Calculated properties

Q: What does r²SCAN+rVV10 with HSE06 band edges give for the Se self-interstitial in 1T-ZrSe2 (optimal growth conditions for forming the defect) (remark: further charges may be stable)?
A: The energy of defect formation with the Fermi level at the gap centre is 1.59 eV.

Q: What does r²SCAN+rVV10 with HSE06 band edges give for R-3c Ga2O3(0001) on P-3m1 BaMg2P2(0001)?
A: The valence band offset of Ga2O3 with respect to BaMg2P2 is -3.24 eV and the conduction band offset of Ga2O3 with respect to BaMg2P2 is -0.36 eV.

Task: estimate the r2SCAN result for CaIn2Ge in P4/mmm.
Answer: elastic stiffness constant C11 82.7 GPa, elastic stiffness constant C12 38.5 GPa, elastic stiffness constant C13 32.9 GPa, elastic stiffness constant C33 74.7 GPa, elastic stiffness constant C44 21.8 GPa and elastic stiffness constant C66 28.4 GPa

Task: estimate the LDA result for USn3 in P4/mmm.
Answer: D(E) averaged from about 0.4 eV below to about 0.4 eV above EF 1.633 states/eV per atom and largest local spin magnetic moment μ_spin 1.589 μB

Q: What does r2SCAN give for Fe4NiRh5 in P4/mmm?
A: The imaginary part of the interband dielectric function at 0.5 eV is 27, the imaginary part of the interband dielectric function at 0.75 eV is 32, the imaginary part of the interband dielectric function at 1 eV is 35, the imaginary part of the interband dielectric function at 1.25 eV is 30, the imaginary part of the interband dielectric function at 1.5 eV is 30 and the imaginary part of the interband dielectric function at 2 eV is 29.

Q: What does r²SCAN+rVV10 give for K4TlCe3Se8 in R-3m?
A: The ⟨V_Bader⟩(K) is 21.7 Å3, the ⟨V_Bader⟩(Tl) is 25.2 Å3, the ⟨V_Bader⟩(Ce) is 20.9 Å3 and the ⟨V_Bader⟩(Se) is 39.2 Å3.

Task: estimate the r²SCAN+rVV10 result for Cs3La2AcSe6 in C2/m.
Answer: convex hull distance ΔE_hull 2 meV per atom, cohesive energy (E_coh) 4.67 eV atom⁻¹, crystallographic density Dx 5.21 g/cm^3 and DFT+SOC formation energy -2.096 eV atom⁻¹

Q: What does r2SCAN give for SrMg4In in Pmma?
A: The ⟨q_Bader⟩(Sr) is 1.25 e, the ⟨q_Bader⟩(Mg) is 0.58 e and the ⟨q_Bader⟩(In) is -3.58 e.

Task: estimate the rev-vdW-DF2 result for TaWCo6 in Pmm2 (remark: doubtful: it includes the strain energy of another functional's geometry).
Answer: heat of formation -0.2 eV atom⁻¹

Task: estimate the r2SCAN result for SrYCuS3 in Pnma.
Answer: distance between the nearest copper and sulfur atoms 2.32 Å, distance between the nearest yttrium and sulfur atoms 2.72 Å and distance between the nearest strontium and sulfur atoms 3.00 Å

Task: estimate the r2SCAN result for Sc3MnPd12 in P4/mmm.
Answer: elastic stiffness constant C11 199 GPa, elastic stiffness constant C12 139 GPa, elastic stiffness constant C13 139 GPa, elastic stiffness constant C33 199 GPa, elastic stiffness constant C44 86.9 GPa and elastic stiffness constant C66 87.0 GPa

Task: estimate the GAM result for C10H18Br2N4Se2Sn in P-1.
Answer: computed direct gap Eg,dir 3.363 eV